Computed values

Q: What does DFT-PBEsol give for A15 V3Pt (space group Pm-3n)?
A: The D(E) averaged from about 0.2 eV below to about 0.2 eV above EF is 1.371 states/eV per atom, the Hill shear modulus is 107.0 GPa, the Young's modulus (Voigt–Reuss–Hill average) is 279.4 GPa, the C11 is 432.4 GPa, the C12 is 144.1 GPa and the C44 is 87.43 GPa.

Task: estimate the HISS result for monoclinic Ba3Au4Cu2 (space group C2/m).
Answer: D(E) averaged from about 0.2 eV below to about 0.2 eV above EF 0.317 states/eV per atom

Q: What does N12 give for the (110) surface of RuNi3Al4 (space group P4/mmm) (10.4 Å film)?
A: The D(E) averaged from about 0.2 eV below to about 0.2 eV above EF is 0.462 states/eV per atom.

Task: estimate the SCAN result for cubic Zn4TeSe3 (space group Pm-3m).
Answer: D(E) averaged from about 0.2 eV below to about 0.2 eV above EF 0.343 states/eV per atom

Q: What does DFT (LDA) give for rhombohedral MoRu4Co (space group R3)?
A: The D(E) averaged from about 0.2 eV below to about 0.2 eV above EF is 1.214 states/eV per atom.

Task: estimate the mBEEF result for beta-CeZnPO.
Answer: D(E) averaged from about 0.2 eV below to about 0.2 eV above EF 0.295 states/eV per atom, electron spin polarization in an energy window around EF 100 % and max. atomic spin moment ms 0.907 μB

Q: What does r2SCAN+D3(BJ)+SOC give for NbWSSe3 (space group P3m1)?
A: The D(E) averaged from about 0.2 eV below to about 0.2 eV above EF is 0.496 states/eV per atom.

Q: What does r2SCAN-L give for Pt2RhAl (space group P4/mmm)?
A: The D(E) averaged from about 0.2 eV below to about 0.2 eV above EF is 0.725 states/eV per atom and the mean magnitude of the group velocity on the Fermi surface is 4.713 10⁵ m/s.